Computed values

Within DFT-r2SCAN, BaHfGe<sub>2</sub>O<sub>7</sub> [C2, no. 5] (600 K) is found to have a frequency below which phonons contribute 50% of κ<sub>L</sub> in 100 nm grains of 73 cm-1 and a frequency below which phonons contribute 90% of κ<sub>L</sub> in 100 nm grains of 256 cm-1.
ordered Hf<sub>0.5</sub>Ti<sub>0.5</sub>O<sub>2</sub> [P2<sub>1</sub>2<sub>1</sub>2, no. 18] (300 K) was studied in DFT-r2SCAN, where its frequency below which phonons contribute 50% of κ<sub>L</sub> in 100 nm grains equals 80 cm-1 and its frequency below which phonons contribute 90% of κ<sub>L</sub> in 100 nm grains equals 282 cm-1.